Computed values

AgAl₂CuTe₄ in I4̄ by PET-OMat-S (machine-learned potential) → conventional cell volume (16 atoms) 474.9 Å³